monoclinic CdBi4S7 (Cm, #8) | DFT-HSE06 | calculated band gap: 1.71 eV
Fe5NiGa2 (I4/mmm), -3% biaxial strain in the (100) plane | optB86b-vdW | density of states within about 0.2 eV of the Fermi level: 0.783 states/eV per atom | spin polarisation near the Fermi level: -35.08 % | largest spin moment on one atom: 2.312 μB
tin(110) on an YCo5(11-21) substrate | r2SCAN+rVV10 | work of separation: 2.76 J/m² | shortest distance across: 2.65 Å | contact potential: 0.463 eV
lanthanum dihydride (111) on a scandium diboride (10-11) substrate | r2SCAN+rVV10 | work of separation: 1.71 J/m² | shortest distance across: 2.04 Å | contact potential: -1.26 eV
rhombohedral ZnHg3Rb2F12 (R-3m, #166) | DFT-r2SCAN | quadrupole coupling size (Zn): 1.26 MHz | highest NQR line (Zn): 0.378 MHz
(100)-oriented orthorhombic ordered Hf0.5Ti0.5O2 surface (Cmmm, #65), terminated by O over HfTiO2, from the bulk band edges | DFT-r2SCAN | surface ionization energy: 7.90 eV
tetragonal PdRu (P4/nmm, #129) | DFT-r2SCAN | width of hyperbolic range: 0.00 eV | mean interband ε2 from 800 to 2500 nm: 80
monoclinic Ni5Sr2Ge4 (C2/m, #12) | DFT-r2SCAN | colour CIELAB (L*): 76 | colour CIELAB (a*): -2 | colour CIELAB (b*): 13 | colour CIELAB (C*): 13
Rb3ReO4 (Imm2) | DFT-PBEsol | volume: 21.8 Å³/atom
monoclinic Al3CuPt4 (P2/m, #10) | DFT-PBEsol | lowest optical phonon at the zone centre (negative if imaginary): -46.13 cm⁻¹
monoclinic TiZrSr2O6 (C2/m, #12), (001)-plane biaxial strain: -1.6% | DFT-PBEsol | lowest optical phonon at the zone centre (negative if imaginary): 77.66 cm⁻¹ | mean electronic relative permittivity: 5.364 | long-wavelength refractive index (mean over directions): 2.316
monoclinic AlSCl7 (Pc, #7) | r2SCAN+rVV10 | calculated band gap: 3.07 eV